According to r2SCAN+rVV10, zirconium silicon telluride (P4/nmm, No. 129) has a formation energy per atom of -0.92 eV atom⁻¹.
According to MACE-MPA-0 (machine-learned potential), the Nb-Mo-Co compound NbMoCo₆ (P6̄m2, No. 187) has an elastic constant C44 of 88.40 GPa, a ν_VRH of 0.301, an isotropic aggregate VP of 6.299 km s⁻¹, an isotropic aggregate VS of 3.364 km s⁻¹ and a Debye characteristic temperature from elastic data of 490.3 K.
According to r2SCAN meta-GGA, MgB₂C₂ (P3̄m1, No. 164) has a formation energy per atom of -0.02 eV atom⁻¹.
At the rSCAN level, the In-W compound InW₃ (Fm3̄m, No. 225) (remark: doubtful: it includes the strain energy of another functional's geometry) shows a ΔH_mix from the Im3̄m end members W and In of 550.3 meV atom⁻¹.